Calculated properties

Ba2LaSbO6 [R-3], electrons / r²SCAN with spin–orbit coupling / Seebeck coefficient at 600 K (doping 1e+18 per cm³): -651 μV/K / Seebeck coefficient at 600 K (doping 1e+19 per cm³): -453 μV/K / Seebeck coefficient at 600 K (doping 1e+20 per cm³): -260 μV/K / Seebeck coefficient at 600 K (doping 1e+21 per cm³): -98 μV/K
CuAu-ordered GaAlAs2 [P-4m2], holes / HSE06 with spin–orbit coupling / Seebeck coefficient at 600 K (doping 1e+18 per cm³): 577 μV/K / Seebeck coefficient at 600 K (doping 1e+19 per cm³): 381 μV/K / Seebeck coefficient at 600 K (doping 1e+20 per cm³): 201 μV/K / Seebeck coefficient at 600 K (doping 1e+21 per cm³): 81 μV/K
chalcopyrite LiGaTe2, mobile electrons / HSE06 with spin–orbit coupling / Seebeck coefficient at 600 K (doping 1e+18 per cm³): -679 μV/K / Seebeck coefficient at 600 K (doping 1e+19 per cm³): -482 μV/K / Seebeck coefficient at 600 K (doping 1e+20 per cm³): -290 μV/K / Seebeck coefficient at 600 K (doping 1e+21 per cm³): -126 μV/K
NbSeCl3 [P2/c, monoclinic], mobile electrons / r²SCAN with spin–orbit coupling (remark: The undoped crystal's own electrons and holes change the coefficient by 10 μV/K or more up to 10¹⁹ per cm³ at 900 K, and the second set's often at heavier doping and lower temperature too. Those values hang on the gap, and on giving electrons and holes the same relaxation time. r2SCAN usually makes a gap too narrow. HSE06 gives these bands a gap of 1.81 eV) / Seebeck coefficient at 600 K (doping 1e+18 per cm³): -684 μV/K / Seebeck coefficient at 600 K (doping 1e+19 per cm³): -486 μV/K / Seebeck coefficient at 600 K (doping 1e+20 per cm³): -290 μV/K / Seebeck coefficient at 600 K (doping 1e+21 per cm³): -103 μV/K
C12H6Li2O4 [P21/c, monoclinic], mobile electrons / r²SCAN with spin–orbit coupling / Seebeck coefficient at 600 K (doping 1e+18 per cm³): -750 μV/K / Seebeck coefficient at 600 K (doping 1e+19 per cm³): -552 μV/K / Seebeck coefficient at 600 K (doping 1e+20 per cm³): -353 μV/K / Seebeck coefficient at 600 K (doping 1e+21 per cm³): -154 μV/K
SrZn(CN2)2 [Cmcm, orthorhombic], hole-type charge carriers / HSE06 with spin–orbit coupling / Seebeck coefficient at 600 K (doping 1e+18 per cm³): 686 μV/K / Seebeck coefficient at 600 K (doping 1e+19 per cm³): 488 μV/K / Seebeck coefficient at 600 K (doping 1e+20 per cm³): 293 μV/K / Seebeck coefficient at 600 K (doping 1e+21 per cm³): 122 μV/K
Ag2GeSe2S [Cmc21], electrons / HSE06 with spin–orbit coupling / Seebeck coefficient at 600 K (doping 1e+18 per cm³): -349 μV/K / Seebeck coefficient at 600 K (doping 1e+19 per cm³): -167 μV/K / Seebeck coefficient at 600 K (doping 1e+20 per cm³): -53 μV/K
InAl3P4 [P-43m, cubic], hole-type charge carriers / HSE06 with spin–orbit coupling / Seebeck coefficient at 600 K (doping 1e+18 per cm³): 684 μV/K / Seebeck coefficient at 600 K (doping 1e+19 per cm³): 486 μV/K / Seebeck coefficient at 600 K (doping 1e+20 per cm³): 292 μV/K / Seebeck coefficient at 600 K (doping 1e+21 per cm³): 118 μV/K
SrCa3Hf4O12 [Pm], electrons / r²SCAN with spin–orbit coupling / Seebeck coefficient at 600 K (doping 1e+18 per cm³): -616 μV/K / Seebeck coefficient at 600 K (doping 1e+19 per cm³): -419 μV/K / Seebeck coefficient at 600 K (doping 1e+20 per cm³): -236 μV/K / Seebeck coefficient at 600 K (doping 1e+21 per cm³): -106 μV/K
Ba3WO6 [P-1, triclinic], hole-type charge carriers / r²SCAN with spin–orbit coupling / Seebeck coefficient at 600 K (doping 1e+18 per cm³): 772 μV/K / Seebeck coefficient at 600 K (doping 1e+19 per cm³): 573 μV/K / Seebeck coefficient at 600 K (doping 1e+20 per cm³): 375 μV/K / Seebeck coefficient at 600 K (doping 1e+21 per cm³): 175 μV/K
TlAs2O6 [P-31m, trigonal], mobile electrons / r²SCAN with spin–orbit coupling / Seebeck coefficient at 600 K (doping 1e+18 per cm³): -425 μV/K / Seebeck coefficient at 600 K (doping 1e+19 per cm³): -233 μV/K / Seebeck coefficient at 600 K (doping 1e+20 per cm³): -83 μV/K
beta-Be(OH)2, hole-type charge carriers / r²SCAN with spin–orbit coupling / Seebeck coefficient at 600 K (doping 1e+18 per cm³): 848 μV/K / Seebeck coefficient at 600 K (doping 1e+19 per cm³): 650 μV/K / Seebeck coefficient at 600 K (doping 1e+20 per cm³): 453 μV/K / Seebeck coefficient at 600 K (doping 1e+21 per cm³): 266 μV/K
NaAlSe2 [I4/mcm], holes / HSE06 with spin–orbit coupling / Seebeck coefficient at 600 K (doping 1e+18 per cm³): 697 μV/K / Seebeck coefficient at 600 K (doping 1e+19 per cm³): 499 μV/K / Seebeck coefficient at 600 K (doping 1e+20 per cm³): 303 μV/K / Seebeck coefficient at 600 K (doping 1e+21 per cm³): 124 μV/K
LaOSe [Cmce, orthorhombic], hole-type charge carriers / HSE06 with spin–orbit coupling / Seebeck coefficient at 600 K (doping 1e+18 per cm³): 576 μV/K / Seebeck coefficient at 600 K (doping 1e+19 per cm³): 378 μV/K / Seebeck coefficient at 600 K (doping 1e+20 per cm³): 182 μV/K / Seebeck coefficient at 600 K (doping 1e+21 per cm³): 31 μV/K
Cu2HgSnTe3Se [Cm, monoclinic], hole-type charge carriers / HSE06 with spin–orbit coupling / Seebeck coefficient at 600 K (doping 1e+18 per cm³): -68 μV/K / Seebeck coefficient at 600 K (doping 1e+19 per cm³): 216 μV/K / Seebeck coefficient at 600 K (doping 1e+20 per cm³): 164 μV/K / Seebeck coefficient at 600 K (doping 1e+21 per cm³): 65 μV/K
BaTi4O9 [Pmmn], electrons / r²SCAN with spin–orbit coupling / Seebeck coefficient at 600 K (doping 1e+18 per cm³): -717 μV/K / Seebeck coefficient at 600 K (doping 1e+19 per cm³): -519 μV/K / Seebeck coefficient at 600 K (doping 1e+20 per cm³): -322 μV/K / Seebeck coefficient at 600 K (doping 1e+21 per cm³): -142 μV/K